Computed values

formula  symmetry  system  method  remark  formation enthalpy [eV]
Zr2N2O  I4/mmm  neutral N vacancy, 25-atom cell, from the pure elements  DFT (PBEsol)  -  3.7
MnFe2Co8Ni  Cmm2, No. 35  neutral vacant Co site (Va_Co) (next to 11 Co and 1 Ni), 36-atom cell, from the pure elements  MACE-MPA-0 (machine-learned potential)  -  1.6
Li2GeN2  I-42d, No. 122  neutral vacant N site (Va_N), N-rich  DFT (r2SCAN)  -  3.2
VPt14Zn  P4/mmm, No. 123  neutral O interstitial (O_i), 32-atom cell, from the pure elements  hybrid DFT (HSE06)  doubtful: it includes the strain energy of another functional's geometry  2.7
Mg3La4  P2/m, No. 10  neutral La-on-Mg antisite defect (La_Mg), 28-atom cell, Mg-rich  PET-OMAD-S (machine-learned potential)  -  0.4
Cd2Hg2Se3Te  P3m1, No. 156  neutral vacant Hg site (Va_Hg) (next to 4 Se), 32-atom cell, from the pure elements  hybrid DFT (HSE06)  doubtful: it includes the strain energy of another functional's geometry  2.9
GeSi4C2  Cm  neutral Ge interstitial, 42-atom cell, from the pure elements  DFT-LDA  doubtful: it includes the strain energy of another functional's geometry  2.0
dhcp Nd  P63/mmc  neutral Nd vacancy, site 2a at 0 0 0, Nd-rich  DFT (r2SCAN)  -  1.8
Cu3TaSe3S  R3m  neutral Se vacancy, Se-rich  DFT (r2SCAN)  -  4.0
La3SeS2  P-3m1, No. 164  neutral vacant S site (Va_S), 24-atom cell, from the pure elements  DFT (r2SCAN)  -  5.2
Be5Te3Se2  I-4m2  neutral Se vacancy, Se-rich  DFT (r2SCAN)  -  5.4
CaAl2O4 (monocalcium aluminate)  P21/m, No. 11  neutral vacant O site (Va_O), site 2e at 0.14 0.25 0.07, O-rich  DFT (r2SCAN)  -  7.3
Mg2ZrTiN4  P2/m  neutral Zr vacancy, 48-atom cell, from the pure elements  PET-OMat-S (machine-learned potential)  -  10.2
YBO3 (yttrium borate)  Cmcm, No. 63  neutral vacant Y site (Va_Y), site 4a at 0 0 0, Y-rich  DFT (r2SCAN)  -  14.2
Sr2NiSi3  Pmm2, No. 25  neutral vacant Si site (Va_Si) (next to 2 Ni and 1 Si), 24-atom cell, from the pure elements  hybrid DFT (HSE06)  doubtful: it includes the strain energy of another functional's geometry  2.1
YHf2N3  Immm, No. 71  neutral Hf-on-Y antisite defect (Hf_Y), 30-atom cell, from the pure elements  PET-OMat-S (machine-learned potential)  -  0.1
Zr4InC2S  P-6m2, No. 187  neutral S-on-C antisite defect (S_C), 32-atom cell, from the pure elements  DFT (PBEsol)  -  -0.6
PtNi4CuAl6  P4mm, No. 99  neutral Al-on-Ni antisite defect (Al_Ni) (site 1 of 4), 24-atom cell, from the pure elements  DFT (r2SCAN)  -  2.0
MgV2Pd9  P4/mmm, No. 123  neutral Pd-on-vanadium antisite defect (Pd_V), 48-atom cell, from the pure elements  MACE-MPA-0 (machine-learned potential)  -  0.8
tetragonal TlInTe2  I4/mcm  neutral In vacancy, In-rich  DFT (r2SCAN)  -  3.0
In4GeS4  Pa-3  neutral S vacancy, site 8c at 0.42 0.42 0.42, S-rich  DFT (r2SCAN)  -  2.2
CaPb4S5  I4/m  neutral S vacancy (next to 2 Ca and 4 Pb), 40-atom cell, from the pure elements  PET-OMat-S (machine-learned potential)  -  2.8
InSb2Te4  R-3m  neutral Sb vacancy, Sb-rich  r2SCAN+rVV10  -  0.1
CaY8  I4/mmm, No. 139  neutral C interstitial (C_i), 27-atom cell, Y-rich  hybrid DFT (HSE06)  doubtful: it includes the strain energy of another functional's geometry  -1.1